{"formula": "Ra2TcF8", "sg": "C2/m, no. 12", "xc": "DFT-r2SCAN", "net magnetic moment [μB per atom]": 0.27}
{"formula": "K2HfTe2Br", "sg": "P-3m1, no. 164", "xc": "r2SCAN+rVV10", "remark": "the magnetic order is undecided", "net magnetic moment [μB per atom]": 0.03}
{"formula": "CeMoO4Cl", "sg": "Pc, no. 7", "xc": "PBE0", "remark": "in its own antiferromagnetic order", "net magnetic moment [μB per atom]": 0.00}
{"formula": "WC-type ZrSe", "sg": "P-6m2, no. 187", "xc": "DFT-r2SCAN", "net magnetic moment [μB per atom]": 0.00}
{"formula": "V3Rh2Pt", "sg": "Imma, no. 74", "xc": "DFT-r2SCAN", "net magnetic moment [μB per atom]": 0.05}
{"formula": "SrHgF5", "sg": "C2/c", "xc": "DFT-r2SCAN", "net magnetic moment [μB per atom]": 0.00}
{"formula": "Fr2LiCeCl6", "sg": "Fm-3m, no. 225", "xc": "r2SCAN+U", "net magnetic moment [μB per atom]": 0.10}
{"formula": "Gd2O2(SO4)", "sg": "C2/c", "xc": "DFT-r2SCAN", "net magnetic moment [μB per atom]": 0.00}
{"formula": "LiTiSi2O6 clinopyroxene(110)", "sg": "C2/c, no. 15", "case": "12.6-Å-thick slab", "xc": "HSEsol", "net magnetic moment [μB per atom]": 0.10}
{"formula": "Ba2MnRuO6", "sg": "I4/mmm, no. 139", "xc": "r2SCAN+U", "net magnetic moment [μB per atom]": 0.00}
{"formula": "MoSi3C4", "sg": "Fmm2, no. 42", "case": "ordered variant in Aem2", "xc": "vdW-DF2", "net magnetic moment [μB per atom]": 0.24}
{"formula": "Sr3Sc4O9", "sg": "R3, no. 146", "xc": "DFT-r2SCAN", "net magnetic moment [μB per atom]": 0.00}
{"formula": "MnPdGe2", "sg": "P2_1/m, no. 11", "xc": "DFT-r2SCAN", "remark": "the magnetic order is undecided", "net magnetic moment [μB per atom]": 0.76}
{"formula": "SnRu2Se4", "sg": "P2_1, no. 4", "xc": "r2SCAN+rVV10", "net magnetic moment [μB per atom]": 0.00}
{"formula": "ZrTi4Co", "sg": "C2/m", "xc": "DFT-r2SCAN", "net magnetic moment [μB per atom]": 0.00}
{"formula": "Y2MgCoC", "sg": "P4/mmm", "xc": "DFT-r2SCAN", "net magnetic moment [μB per atom]": 0.00}
{"formula": "Be5Fe", "sg": "F-43m, no. 216", "case": "spin-polarized, FM", "xc": "DFT-HSE06", "net magnetic moment [μB per atom]": 0.37}
{"formula": "TcCl3", "sg": "R-3m, no. 166", "xc": "r2SCAN+rVV10", "net magnetic moment [μB per atom]": 0.00}
{"formula": "VRhPt14", "sg": "P4/mmm, no. 123", "xc": "DFT-r2SCAN", "net magnetic moment [μB per atom]": 0.10}
{"formula": "AgCu8Be4AuSi4B2S20", "sg": "I-4, no. 82", "xc": "DFT-r2SCAN", "net magnetic moment [μB per atom]": 0.00}
{"formula": "Sr8PtN4", "sg": "R-3m", "xc": "r2SCAN+rVV10", "net magnetic moment [μB per atom]": 0.00}
{"formula": "Li3P", "sg": "Pm-3n, no. 223", "xc": "r2SCAN+rVV10", "net magnetic moment [μB per atom]": 0.00}
{"formula": "CdGeO3 ilmenite", "sg": "R-3, no. 148", "xc": "r2SCAN+rVV10", "net magnetic moment [μB per atom]": 0.00}
{"formula": "ordered Mg0.8Zn0.2Te", "sg": "R3m, no. 160", "xc": "r2SCAN+rVV10", "net magnetic moment [μB per atom]": 0.00}